DFT results

| compound | symmetry | case | theory | remark | result |
|---|---|---|---|---|---|
| Cd2P3Cl | C2/c | - | r²SCAN | - | mean on site force constant (Cd) 84 N/m; mean on site force constant (P) 208 N/m; mean on site force constant (Cl) 36 N/m |
| Ta4Cu3 | P6/mmm | - | r²SCAN | - | lattice constant a 4.925 Å; lattice constant c 5.045 Å; density 14.33 g/cm³; mean distance to the nearest neighbour 2.567 Å; mean distance from Cu to its 4 nearest neighbours 2.462 Å |
| Lu(SeO$_3$)F | P2$_1$/m, monoclinic | electrons in the conduction band | HSE06+SOC | - | highest power factor over relaxation time (300 K) 6.1 ×10¹⁰ W/(m K² s); highest power factor over relaxation time (600 K) 16 ×10¹⁰ W/(m K² s); highest power factor over relaxation time (900 K) 26 ×10¹⁰ W/(m K² s) |
| Zr$_4$NbC$_4$(0 0 1) slab | I4/m, tetragonal | d$_{slab}$ = 7.0 Å | HSE | doubtful: it includes the strain energy of another functional's geometry | surface energy 1.74 J/m² |